r2SCAN with HSE06 band edges predicts that Li on Mg's site in Mg3Nb2O8 (Cmce) (site 8e at 0.25 0.13 0.25) (remark: further charges may be stable) has an emission width at 300 K (electron capture at charge 0) of 0.73 eV. r2SCAN with HSE06 band edges gives a lanthanum vacancy defect in perovskite LaTmO₃ an emission width at 300 K (electron capture at charge -2) of 0.65 eV. r2SCAN with HSE06 band edges predicts that a selenium antisite on the cadmium site in CdZn₇Se₈ (F4̄3m) (remark: further charges may be stable) has an emission width at 300 K (electron capture at charge +1) of 0.36 eV. r2SCAN with HSE06 band edges predicts that a magnesium-on-scandium substitution in RbBaScSi₃O₉ (P2₁/c) (remark: further charges may be stable) has an emission width at 300 K (electron capture at charge 0) of 0.82 eV. HSE06 gives Ti on Mg's site in MgO (Fm-3m) an emission width at 300 K (electron capture at charge +2) of 0.86 eV. r2SCAN with HSE06 band edges gives a zinc vacancy defect in Ca₅ZnO₆ (C2/m) an emission width at 300 K (electron capture at charge -1) of 0.59 eV. r2SCAN with HSE06 band edges gives interstitial strontium in Sr₃WN₄ (Pmn2₁) (remark: further charges may be stable) an emission width at 300 K (hole capture at charge 0) of 0.32 eV. r2SCAN+rVV10 with HSE06 band edges predicts that Er vacancy in Cs2NaErCl6 (Fm-3m) (remark: further charges may be stable) has an emission width at 300 K (electron capture at charge -2) of 0.73 eV. r2SCAN with HSE06 band edges predicts that a zirconium-on-yttrium substitution in Y₂Mo₄O₁₅ (P2₁/c) (remark: further charges may be stable) has an emission width at 300 K (hole capture at charge 0) of 0.71 eV. r2SCAN with HSE06 band edges gives a nitrogen-on-oxygen substitution in pyroxene CaZnGe₂O₆ (frac. coords [0.14, 0.03, 0.02], Wyckoff symbol 8f) an emission width at 300 K (electron capture at charge 0) of 0.72 eV. r2SCAN with HSE06 band edges gives a tin antisite on the barium site in Ba₂TiSnO₆ (Fm3̄m) (remark: further charges may be stable) an emission width at 300 K (electron capture at charge +2) of 0.73 eV. r2SCAN with HSE06 band edges gives Li on Be's site in Na2BeSiO4 (P21/c) (remark: further charges may be stable) an emission width at 300 K (electron capture at charge 0) of 0.82 eV.